Task: estimate the r2SCAN+rVV10 shifted to the HSE06 gap result for rhombohedral RbCeS2 [No. 166].
Answer: onset of direct absorption at 1 per μm 3.00 eV, calculated onset above band gap 0.03 eV, onset of direct absorption at 10 per μm 5.40 eV, direct absorption at 589 nm 0.00 per μm and efficiency of an ideal solar cell 0.5 μm thick by direct absorption 4.1 %

Q: What does SevenNet-l3i5+D3(BJ) (machine-learned potential) give for monoclinic La3HF2Cl6 [No. 8]?
A: The bulk modulus is 31 GPa.

Task: estimate the HSE06 with spin–orbit coupling result for the AlAs0.9375Sb0.0625–Al0.125Ga0.875As heterointerface on Al0.3125Ga0.6875As(001).
Answer: electron barrier from the first layer into the second -0.00457 eV, hole barrier from the first layer into the second -0.349 eV, calculated first layer's gap 1.79 eV and calculated second layer's gap 1.43 eV

Task: estimate the optB86b-vdW result for monoclinic Na2B8O13 [No. 14].
Answer: lattice constant a 8.348 Å, lattice constant b 17.787 Å, lattice constant c 6.508 Å and cell angle β 97.92 degrees

Q: What does r2SCAN+U give for triclinic MgCo5(P2O7)4 [No. 2]?
A: The shear modulus is 24.4 GPa, the Young's modulus is 62.2 GPa, the Poisson ratio is 0.27, the density is 3.04 g/cm³, the hydrostatic bulk modulus is 40.3 GPa and the universal anisotropy index is 1.2.

Task: estimate the HSE06 with spin–orbit coupling result for trigonal Mo3Te2S4 [No. 156].
Answer: undoped carriers of each sign (300 K) 3.3e+20 per cm³, undoped carriers of each sign (600 K) 3.6e+20 per cm³ and undoped carriers of each sign (900 K) 4.3e+20 per cm³

Q: What does DFT-HSE06 give for a H_i center in orthorhombic BaSi6ON8 [No. 44]?
A: The transition level above valence band (+1/-1) is 3.14 eV and the transition level below conduction band (+1/-1) is 2.49 eV.

Q: What does SOGGA give for monoclinic MgHg2Se3 [No. 8]?
A: The volume is 27.7 Å³/atom.